| formula | space group | method | remark | result |
|---|---|---|---|---|
| CrMn₂Pd | I4/mmm, #139 | DFT (r2SCAN) | - | magnetic moment per formula unit 4.49 μB |
| Ge₂SiSe₃ | P2₁/m, #11 | r²SCAN+rVV10 | - | magnetic moment 0.00 μB/formula unit |
| Cu₂ZrO₄ | Imma, #74 | DFT (r2SCAN) | - | net magnetic moment 2.00 μB/formula unit |
| Na₂Zn₇Sn₂As₈ | P4̄m2, #115 | r²SCAN+rVV10 | - | net moment 0.00 μB per formula unit |
| LaRhGa₆ | P4/mmm, #123 | DFT (r2SCAN) | - | net magnetic moment 0.00 μB per formula unit |
| MnGeSe₃ | Cmcm, #63 | DFT-PBEsol | another spin order may be lower | total magnetic moment 3.12 μB per formula unit |
| Mn₂CoPd₂ | I4/mmm, #139 | DFT (r2SCAN) | the magnetic order is undecided | magnetic moment per formula unit 0.00 μB |
| MoRu6Co3 | P3m1 | hybrid DFT (HSE06) | another spin order may be lower | total magnetic moment 6.72 μB/formula unit |